LaIr$_2$SnP (space group P4/nmm, no. 129); r2SCAN; 5d-projected electron count per La site in the occupied bands: 2.2; mean energy of the filled lanthanum 5d states measured from the Fermi level: -2.86 eV; 4f-projected electron count per La site in the occupied bands: 0.2; mean energy of the filled lanthanum 4f states measured from the Fermi level: -1.93 eV; 5d-projected electron count per Ir site in the occupied bands: 8.1; mean energy of the filled iridium 5d states measured from the Fermi level: -2.84 eV
Ba$_2$GeS$_4$ (space group Pnma, no. 62); r²SCAN+rVV10; static dielectric constant ε$_0$: 15
RhSbTe (space group P2$_1$/c, no. 14); r2SCAN; average Rh Bader charge: -0.39 e; average Sb Bader charge: 0.46 e; average Te Bader charge: -0.06 e
Y$_{10}$Al$_3$Bi$_3$ (space group P$\bar{6}$2m, no. 189); r2SCAN; electron count per formula unit in the interstitial region: 0.23
PbSe2 (space group Pa-3), +2.4% biaxial strain in the (111) plane; HSE06; computed bandgap energy: 1.0 eV
amorphous 24.2Nb2O5-41HfO2-34.8ZrO2 (mol%); r²SCAN+rVV10 (remark: a learned potential made the glass); electronic dielectric constant ε$_{el}$: 4.72; static dielectric constant ε$_0$: 21.5
Sm$_3$NiAlS$_7$ (space group P6$_3$, no. 173), temp. 300 K; r2SCAN; lattice thermal conductivity: 1.8 W/m·K; lattice thermal conductivity without isotope scattering: 1.8 W/m·K; κ$_{ph}$ with boundary scattering for 100 nm grains: 1.3 W/m·K; lattice contribution to the thermal diffusivity: 1.0 mm²/s; isochoric heat capacity Cv: 1.77 MJ/(m³ K); C$_v$-weighted anharmonic phonon linewidth as % of frequency: 2.0
WHBr6 (space group P-1); r²SCAN+U+rVV10; hole mass along an axis tilted 5° from [111]: 1.8 mₑ; hole mass along an axis tilted 16° from [01$\bar{1}$]: 3.7 mₑ; effective mass of holes at 12° to the a-axis: 6.6 mₑ
ZrNiCuIn (space group F$\bar{4}$3m, no. 216); PBEsol; mean atomic volume: 15 A^3/atom
YCoGa$_5$ (space group P4/mmm, no. 123); r2SCAN; interband ε$_2$ averaged over 800–2500 nm: 29
ordered Sr$_{0.5}$Ca$_{0.5}$AuGa (space group P$\bar{3}$m1, no. 164); PET-MAD-S 1.6 (machine-learned potential); enthalpy of formation: -0.7 eV/atom
ordered PtCd$_{0.5}$Zn$_{0.5}$ (space group P4/mmm, no. 123); r2SCAN; orbital-resolved DOS at E$_F$ for Pt 5d (eV⁻¹ per Pt atom): 0.18; orbital-resolved DOS at E$_F$ for Cd 4d (eV⁻¹ per Cd atom): 0.008; orbital-resolved DOS at E$_F$ for Zn 3d (eV⁻¹ per Zn atom): 0.009